Crystal, Space group, Case, Theory, Remark, Formation energy with the Fermi level at midgap [eV]
OS2Y2, "P21/c, No. 14", "N_O, in the growth that favours it most", r2SCAN with HSE06 band edges, -, 0.74
silver molybdenum oxide Ag6Mo10O33, "P-1, No. 2", "Sr_Ag, site 2i at 0.16 0.48 0.21, in equilibrium with the phases into which the crystal would decompose", r2SCAN with HSE06 band edges, further charges may be stable, 0.06